First-principles data

| Crystal | Symmetry | System | Theory | Remark | Result |
|---|---|---|---|---|---|
| Sc<sub>2</sub>SbS | R3m, rhombohedral | - | DFT-r2SCAN | - | zz component of the Sb electric-field-gradient tensor in its principal axis system -3.97 ×10²¹ V/m²; EFG asymmetry (Sb) 0.00; magnitude of the Sb quadrupole coupling constant 52.2 MHz; highest NQR transition frequency for Sb 15.6 MHz; zz component of the S electric-field-gradient tensor in its principal axis system -1.64 ×10²¹ V/m²; EFG asymmetry (S) 0.00 |
| Ga<sub>2</sub>Sb<sub>4</sub>N<sub>3</sub>As<sub>3</sub> | Pmm2, orthorhombic | using the Ga<sub>2</sub>Al<sub>4</sub>N<sub>3</sub>As<sub>3</sub> cell parameters | EV93 | - | N(E) within ~0.4 eV of E<sub>F</sub> 0.331 states/eV per atom |
| SrScSi<sub>4</sub>N<sub>7</sub> | P6<sub>3</sub>mc, hexagonal | conduction electrons | r2SCAN with spin–orbit coupling | - | peak relaxation-time-normalized power factor at 300 K 20 ×10¹⁰ W/(m K² s); peak relaxation-time-normalized power factor at 600 K 49 ×10¹⁰ W/(m K² s); peak relaxation-time-normalized power factor at 900 K 69 ×10¹⁰ W/(m K² s) |
| K2Li2NpS4 | C2/m | - | DFT-r2SCAN | - | zz component of the K electric-field-gradient tensor in its principal axis system -0.65 ×10²¹ V/m²; EFG asymmetry (K) 0.02; magnitude of the K quadrupole coupling constant 0.943 MHz; highest NQR transition frequency for K 0.472 MHz; zz component of the Li electric-field-gradient tensor in its principal axis system -0.036 ×10²¹ V/m²; EFG asymmetry (Li) 0.96 |
| PbCd2UO6 | R-3 | - | DFT-r2SCAN | - | E<sub>hull</sub> 53 meV/atom; cohesive energy (E<sub>coh</sub>) 4.80 eV atom⁻¹; volumetric mass density 8.21 g/cc; DFT+SOC formation energy -2.044 eV atom⁻¹ |
| SrLaAgSi<sub>3</sub> | Fmmm, orthorhombic | - | DFT-r2SCAN | - | minimum Si–Si interatomic distance 2.35 Å; nearest-neighbour Ag–Si distance 2.50 Å; nearest-neighbour La–Si distance 3.21 Å; nearest-neighbour Sr–Ag distance 3.31 Å |
| Mg<sub>2</sub>In<sub>3</sub> | R-3m, rhombohedral | biaxial ε<sub>∥</sub> = -1.5%, (11-20) plane | DFT-r2SCAN | - | average volume per atom 23.4 Å3/atom |
| CaCu<sub>2</sub>F<sub>8</sub> | I422, tetragonal | - | r2SCAN with spin–orbit coupling | - | spin-splitting energy ΔE (VB) 1 meV; SOC-induced conduction-band spin splitting 0.00 meV |
| ordered Au<sub>2</sub>Si<sub>0.25</sub>Ge<sub>0.75</sub>S<sub>3</sub> | P1, triclinic | - | DFT-r2SCAN | - | average volume per atom 24.0 Å3/atom |
| CaV<sub>x</sub>Mo<sub>1−x</sub>O<sub>3</sub> (x = 0.75) | Pnma, orthorhombic | random solid solution | r2SCAN+U | - | formation energy per atom -2.87 eV atom⁻¹ |
| Li<sub>4</sub>HfPtO<sub>6</sub> | C2, monoclinic | - | DFT-r2SCAN | - | volumetric mass density 7.200 g/cc; nearest-neighbor distance averaged over all atoms 2.062 Å; cell length a 5.176 Å; b lattice parameter 9.014 Å; c-axis lattice parameter 5.189 Å; ∠(a, c) of the conventional cell 108.6 ° |
| a-Si<sub>18.3</sub>Ca<sub>11.2</sub>P<sub>6.5</sub>O<sub>64</sub> | - | - | r2SCAN+rVV10 | a learned potential made the glass | specific mass 2.59 g/cc |
| KLi<sub>3</sub>TiO<sub>4</sub> | P-1, triclinic | - | DFT-r2SCAN | - | formation energy per atom -2.54 eV atom⁻¹ |
| K<sub>3</sub>Sr<sub>3</sub>Zn | Imm2, orthorhombic | - | DFT-r2SCAN | - | average volume per atom 57.3 Å3/atom |
| o-hafnium(IV) oxide | Pca2<sub>1</sub>, orthorhombic | [001] axis strained uniaxially by -4.5% | PET-MAD-S 1.6 (machine-learned potential) | - | E<sub>strain</sub> 25.81 meV/atom; stress along the uniaxial loading direction (positive for tension) -15.72 GPa |
| Na<sub>3</sub>NpHf<sub>2</sub>N<sub>6</sub> | C2/m, monoclinic | - | DFT-r2SCAN | - | energy spacing of the two uppermost valence bands 0.48 eV |